Calculated properties

compound	space group	functional	remark	result
lithium orthovanadate (Li3VO4)	I-42m	r2SCAN	-	volume of the unit cell 167.8 Å³; number of formula units Z 2
intermetallic NiRhPt4Al6	I4/mmm	PBEsol	-	conventional cell volume (24 atoms) 331.9 Å³; volume per atom 13.83 Å³
Cs2K2BeP2 (cesium potassium beryllium phosphide)	R-3m	r²SCAN+rVV10	-	cell volume V (hexagonal axes) 748.4 Å³; number of formula units Z 3; volume per atom 35.64 Å³
BBi3O9Te	P63	r2SCAN	-	unit cell volume 393.7 Å³; number of formula units Z 2
In2PSb	C2/m	r2SCAN	-	unit cell volume 194.8 Å³; number of atoms in the cell 8; volume per atom 24.36 Å³
C3SbTi4	C2/m	PET-MAD-S 1.6 (machine-learned potential)	-	cell volume (16 atoms) 201.1 Å³; volume per atom 12.57 Å³
intermetallic YZr2Co4Zn	R-3m	MACE-MPA-0 (machine-learned potential)	doubtful: it relaxed to a cell whose proportions differ from the given one's by over 8%	unit-cell volume (hexagonal axes) 384.9 Å³; number of formula units Z 3
NbO8P2Sr	C2/m	r2SCAN	-	conventional cell volume 326.8 Å³; number of atoms in the cell 24; volume per atom 13.62 Å³